DFT results

SrSnSiO5 (C2/c), valence-band holes / r2SCAN + spin-orbit coupling / maximum power factor divided by relaxation time at 300 K: 14 ×10¹⁰ W/(m K² s) / maximum power factor divided by relaxation time at 600 K: 22 ×10¹⁰ W/(m K² s) / maximum power factor divided by relaxation time at 900 K: 24 ×10¹⁰ W/(m K² s)
NaFeVS3 (P21/m) / DFT (r2SCAN) / theoretical bandgap energy: 0.33 eV
AgAl3As2Se2 (P-4m2) / DFT (r2SCAN) / F_vib(50 K): 37 meV/atom / F_vib(100 K): 33 meV/atom / F_vib(200 K): 14 meV/atom / F_vib(298 K): -15 meV/atom / F_vib(600 K): -144 meV/atom / F_vib(1000 K): -374 meV/atom
Ru3Pd3Al5Sn (Cmm2) / DFT (PBEsol) / ΔHf: -0.72 eV atom⁻¹
C14H14S2 (P21) / r2SCAN+rVV10 / CBM effective mass: 11.00 m₀
Bi4Cu4S9 (Pnma), Cu vacancy (V_Cu), 4c position, (x, y, z) = (0.31, 0.25, 0.66), growth chemical potentials minimizing the defect's E_form / r2SCAN with HSE06 band edges (remark: further charges may be stable) / ΔEf(q = -1) with the Fermi energy at the VBM: 0.88 eV
Zr2W3Si4 (Pnma) / DFT (r2SCAN) / nearest-neighbour Si–Si distance: 2.47 Å / nearest-neighbour bond length d(W–Si): 2.49 Å / nearest-neighbour bond length d(Zr–Si): 2.73 Å
TiNiAs (Pnma) / DFT (r2SCAN) / free-carrier plasma frequency: 2.1 eV / rms Fermi velocity: 0.19 ×10⁶ m/s / density of states at the Fermi level for both spins: 0.65 per eV per atom / total e–ph coupling constant: 0.41 / electron–phonon transport coupling constant λtr: 0.42 / phonon energy at 50% of the integrated transport EPC strength λtr: 18 meV
AgNi(O2)2 (P-1) / r2SCAN+U / ΔHf: -0.35 eV atom⁻¹
V2TaIr (P42/mmc) / DFT (PBEsol) / volume per atom: 14.5 Å³ per atom
C12H18N2O3S (P-1) / r2SCAN+rVV10 shifted to the HSE06 gap / photon energy hν at the 1 per micron onset of direct absorption: 5.01 eV / theoretical absorption edge offset above Eg: 0.04 eV / photon energy hν at the 10 per micron onset of direct absorption: 5.06 eV / α_direct at λ = 589 nm: 0.00 per μm / maximum theoretical PV efficiency for a 0.5-micrometer-thick absorber (direct absorption only): 0.0 %
RbPSe6 (Pca21) / r2SCAN+rVV10 / energy above the ground-state hull: 0.0 meV/atom / cohesive energy of the solid: 2.99 eV atom⁻¹ / crystallographic density Dx: 4.25 g/cm^3